Calculated properties

- Li₂CeFeH₈ (P2/m): DFT-HSE06 calculated minimum direct band gap 1.53 eV
- C₁₂H₈FN₂O₂V (P1̄): DFT-HSE06 calculated minimum direct band gap 3.56 eV, bandgap calculated with spin–orbit coupling (SOC) 3.46 eV
- C₁₇H₁₄ClNO₅ (P1̄): DFT-HSE06 calculated minimum direct band gap 3.27 eV, bandgap calculated with spin–orbit coupling (SOC) 3.21 eV